ScGeNbO6 [#102] (at a temperature of 300 K) was studied in r²SCAN, where its lattice thermal conductivity equals 9.3 W/(m K), its isotopically pure lattice thermal conductivity equals 9.3 W/(m K), its lattice thermal conductivity in 100 nm grains equals 6.5 W/(m K), its lattice thermal diffusivity equals 3.3 mm²/s, its isochoric heat capacity equals 2.78 MJ/(m³ K) and its heat capacity weighted anharmonic linewidth percent of frequency equals 2.3.